[DFT (LDA)] CdSSe2 (C2/m, #12): volume per atom = 21.4 Å³ per atom
[r2SCAN+rVV10 with HSE06 band edges] bilayer with MoTeS on top of ZrS2 (remark: this method failed a lab check: barrier for holes): valence band discontinuity ΔEv (positive if higher in ZrS2) = -0.734 eV
[DFT-r2SCAN] MgSeF6 (P2_1/c, #14): mean Bader basin volume V_Bader of Mg = 4.6 Å^3, mean Bader basin volume V_Bader of Se = 9.3 Å^3, mean Bader basin volume V_Bader of F = 15.0 Å^3
[DFT-r2SCAN] CuGa(SO4)2 (C2/m): electric field gradient Vzz at Cu = -7.50 ×10²¹ V/m², asymmetry parameter η of the Cu EFG tensor = 0.29, absolute value of eQV_zz/h at the copper nucleus = 39.9 MHz, frequency of the uppermost Cu NQR line = 20.2 MHz, electric field gradient Vzz at Ga = 1.12 ×10²¹ V/m², asymmetry parameter η of the Ga EFG tensor = 0.30
[DFT-r2SCAN] quaternary Heusler MnFeCoGa (F-43m): electron occupation of the 4s subshell per gallium atom = 1.3, gallium 4s band centre (filled states only, Fermi level at zero) = -7.57 eV, electron occupation of the 4p subshell per gallium atom = 2.9, gallium 4p band centre (filled states only, Fermi level at zero) = -3.71 eV
[DFT-r2SCAN] Pt2Au (I4/mmm, #139): calculated band-gap energy = 0.00 eV
[DFT-r2SCAN] Fr4Ca3H10 (I4/mmm): ΔHf = -0.45 eV/atom
[r2SCAN+rVV10] Rb3Np3SnS8 (R-3m, #166): me* = 0.88 m0
[DFT-r2SCAN] TmIr3B2 (P6/mmm, #191): total DOS at the Fermi energy calculated with SOC = 0.32 per eV per atom
[r2SCAN+rVV10] IrF5 (C2/c, #15): C11 = 43.6 GPa, C12 = 11.8 GPa, C13 = 20.9 GPa, C22 = 39.0 GPa, C23 = 13.4 GPa, C33 = 117 GPa
[r2SCAN+rVV10] KLiScBr5 (C2/c, #15): calculated smallest direct band-gap energy Eg,dir = 3.33 eV
[r2SCAN with HSE06 band edges] NASICON-type NaHf2(AsO4)3, nitrogen replacing oxygen, Wyckoff site 36f, x = 0.01, y = 0.19, z = 0.19: (+1/0) defect level above the top of the valence band = 1.55 eV, (+1/0) defect level below the bottom of the conduction band = 4.65 eV, (0/−1) defect level above the top of the valence band = 2.63 eV, (0/−1) defect level below the bottom of the conduction band = 3.56 eV
[DFT-r2SCAN] Ni4Rh (I4/mmm, #139): color coordinate L* = 87, color coordinate a* = 1, CIELAB b* (+ yellow, − blue) = 0.00, chroma in the CIE L*a*b* colour space = 1
[DFT-r2SCAN] ScAgZn10 (Pmmm): ΔHf = -0.10 eV/atom
[r2SCAN+U+rVV10] Na2SrMnI6 (R3): Mn–I nearest-neighbor distance = 2.92 angstrom, Na–I nearest-neighbor distance = 3.09 angstrom, Sr–I nearest-neighbor distance = 3.23 angstrom
[DFT-HSE06] Sr2AlHO3 (I4mm): calculated band-gap energy = 5.25 eV